Calculated properties

- NbPdS3 (space group P21/m): r²SCAN+rVV10 unit-cell volume (Z = 2) 183.1 Å³